DFT results

We ran r²SCAN on Sr$_4$PaNp$_3$N$_8$ [No. 166] and found that its energy above hull is 5 meV/atom, its cohesive energy is 5.50 eV/atom, its states at Fermi level is 0.24 per eV per atom, its unenhanced Sommerfeld coefficient is 9.1 mJ/(mol K²), its density is 8.70 g/cm³ and its formation energy with spin-orbit coupling is -1.447 eV/atom. We ran r²SCAN on V$_2$Ag$_3$Sb$_4$ [No. 194] and found that its energy above hull is 71 meV/atom, its cohesive energy is 3.18 eV/atom, its states at Fermi level is 0.37 per eV per atom, its unenhanced Sommerfeld coefficient is 7.92 mJ/(mol K²), its density is 7.92 g/cm³ and its formation energy with spin-orbit coupling is -0.056 eV/atom. When Ba12Rh2Ag5 [C2/m] is calculated with r²SCAN, the energy above hull is 44 meV/atom, the cohesive energy is 2.81 eV/atom, the states at Fermi level is 0.65 per eV per atom, the unenhanced Sommerfeld coefficient is 29.1 mJ/(mol K²) and the density is 4.71 g/cm³. When MnRhSn [No. 194] is calculated with r²SCAN, the energy above hull is 27 meV/atom, the cohesive energy is 4.38 eV/atom, the states at Fermi level is 0.38 per eV per atom, the unenhanced Sommerfeld coefficient is 2.67 mJ/(mol K²), the density is 9.22 g/cm³ and the formation energy with spin-orbit coupling is -0.395 eV/atom. We ran r²SCAN on MnPt$_2$Zn$_2$ [No. 65] and found that its energy above hull is 77 meV/atom, its cohesive energy is 4.04 eV/atom, its states at Fermi level is 0.30 per eV per atom, its unenhanced Sommerfeld coefficient is 3.55 mJ/(mol K²), its density is 13.27 g/cm³ and its formation energy with spin-orbit coupling is -0.511 eV/atom. We ran r²SCAN on Ag$_2$SbAsS$_4$ [No. 74] and found that its energy above hull is 104 meV/atom, its cohesive energy is 2.99 eV/atom, its states at Fermi level is 0.03 per eV per atom, its unenhanced Sommerfeld coefficient is 0.48 mJ/(mol K²), its density is 5.58 g/cm³ and its formation energy with spin-orbit coupling is -0.110 eV/atom. We ran r²SCAN+rVV10 on AgInTeSe [No. 160] and found that its energy above hull is 105 meV/atom, its cohesive energy is 3.06 eV/atom, its states at Fermi level is 0.23 per eV per atom, its unenhanced Sommerfeld coefficient is 2.16 mJ/(mol K²), its density is 5.79 g/cm³ and its formation energy with spin-orbit coupling is -0.306 eV/atom. We ran r²SCAN on Ca$_4$Au$_5$Ga$_3$ [No. 8] and found that its energy above hull is 1 meV/atom, its cohesive energy is 3.60 eV/atom, its states at Fermi level is 0.41 per eV per atom, its unenhanced Sommerfeld coefficient is 11.5 mJ/(mol K²), its density is 8.66 g/cm³ and its formation energy with spin-orbit coupling is -0.785 eV/atom. We ran r²SCAN on LaAg$_6$Al$_6$ [No. 71] and found that its energy above hull is 11 meV/atom, its cohesive energy is 3.49 eV/atom, its states at Fermi level is 0.29 per eV per atom, its unenhanced Sommerfeld coefficient is 9.0 mJ/(mol K²) and its density is 6.77 g/cm³. We ran r²SCAN on Sc3ZrN3 [I-43m] and found that its energy above hull is 51 meV/atom, its cohesive energy is 6.42 eV/atom, its states at Fermi level is 0.35 per eV per atom, its unenhanced Sommerfeld coefficient is 5.81 mJ/(mol K²) and its density is 4.76 g/cm³. We ran r²SCAN on CoIr3 [P4/mmm] and found that its energy above hull is 30 meV/atom, its cohesive energy is 6.49 eV/atom, its states at Fermi level is 0.84 per eV per atom, its unenhanced Sommerfeld coefficient is 7.88 mJ/(mol K²), its density is 19.65 g/cm³ and its formation energy with spin-orbit coupling is 0.024 eV/atom. When Y$_3$AgS [No. 62] is calculated with r²SCAN+rVV10, the energy above hull is 34 meV/atom, the cohesive energy is 4.89 eV/atom, the states at Fermi level is 0.56 per eV per atom, the unenhanced Sommerfeld coefficient is 6.55 mJ/(mol K²) and the density is 5.35 g/cm³. When VCr$_3$Al [No. 8] is calculated with r²SCAN, the energy above hull is 58 meV/atom, the cohesive energy is 3.84 eV/atom, the states at Fermi level is 0.63 per eV per atom, the unenhanced Sommerfeld coefficient is 7.45 mJ/(mol K²) and the density is 5.78 g/cm³. We ran r²SCAN on Zr$_4$CoBi$_2$ [No. 140] and found that its energy above hull is 11 meV/atom, its cohesive energy is 5.00 eV/atom, its states at Fermi level is 0.46 per eV per atom, its unenhanced Sommerfeld coefficient is 7.63 mJ/(mol K²), its density is 8.64 g/cm³ and its formation energy with spin-orbit coupling is -0.395 eV/atom. When ordered Hf$_{0.5}$Zr$_{0.5}$Ga$_3$ [No. 123] is calculated with r²SCAN, the energy above hull is 47 meV/atom, the cohesive energy is 4.06 eV/atom, the states at Fermi level is 0.40 per eV per atom, the unenhanced Sommerfeld coefficient is 3.76 mJ/(mol K²), the density is 8.41 g/cm³ and the formation energy with spin-orbit coupling is -0.419 eV/atom. We ran r²SCAN on Sc$_3$MgGa$_2$ [No. 123] and found that its energy above hull is 84 meV/atom, its cohesive energy is 3.70 eV/atom, its states at Fermi level is 0.56 per eV per atom, its unenhanced Sommerfeld coefficient is 7.86 mJ/(mol K²) and its density is 4.14 g/cm³. When CsCr$_3$F$_9$ [No. 191] is calculated with r²SCAN+U, the energy above hull is 0.0 meV/atom, the states at Fermi level is 0.10 per eV per atom, the unenhanced Sommerfeld coefficient is 3.1 mJ/(mol K²) and the density is 4.04 g/cm³. When Li$_3$NpSn$_2$Se$_6$ [No. 12] is calculated with r²SCAN, the energy above hull is 49 meV/atom, the cohesive energy is 3.66 eV/atom, the states at Fermi level is 0.31 per eV per atom, the unenhanced Sommerfeld coefficient is 8.8 mJ/(mol K²), the density is 5.69 g/cm³ and the formation energy with spin-orbit coupling is -1.090 eV/atom. We ran r²SCAN on ScRu$_5$Al$_4$ [No. 123] and found that its energy above hull is 30 meV/atom, its cohesive energy is 5.64 eV/atom, its states at Fermi level is 0.88 per eV per atom, its unenhanced Sommerfeld coefficient is 20.7 mJ/(mol K²) and its density is 7.88 g/cm³. When Cr$_3$FePd$_{12}$ [No. 123] is calculated with r²SCAN, the energy above hull is 7 meV/atom, the cohesive energy is 4.17 eV/atom, the states at Fermi level is 1.19 per eV per atom, the unenhanced Sommerfeld coefficient is 44.8 mJ/(mol K²) and the density is 10.53 g/cm³. We ran r²SCAN on NaPbN [No. 2] and found that its energy above hull is 102 meV/atom, its cohesive energy is 2.98 eV/atom, its states at Fermi level is 0.46 per eV per atom, its unenhanced Sommerfeld coefficient is 3.24 mJ/(mol K²), its density is 6.07 g/cm³ and its formation energy with spin-orbit coupling is -0.092 eV/atom. We ran r²SCAN on Pt$_8$Zn$_2$Sb [No. 12] and found that its energy above hull is 97 meV/atom, its cohesive energy is 4.90 eV/atom, its states at Fermi level is 0.65 per eV per atom, its unenhanced Sommerfeld coefficient is 16.9 mJ/(mol K²), its density is 17.63 g/cm³ and its formation energy with spin-orbit coupling is -0.239 eV/atom. When BaSrPtGa [No. 160] is calculated with r²SCAN+rVV10, the energy above hull is 37 meV/atom, the cohesive energy is 4.02 eV/atom, the states at Fermi level is 1.05 per eV per atom, the unenhanced Sommerfeld coefficient is 9.88 mJ/(mol K²), the density is 5.72 g/cm³ and the formation energy with spin-orbit coupling is -0.671 eV/atom. We ran r²SCAN on Sr$_2$Mg$_3$Pd$_4$ [No. 64] and found that its energy above hull is 63 meV/atom, its cohesive energy is 3.37 eV/atom, its states at Fermi level is 0.33 per eV per atom, its unenhanced Sommerfeld coefficient is 7.02 mJ/(mol K²) and its density is 5.90 g/cm³.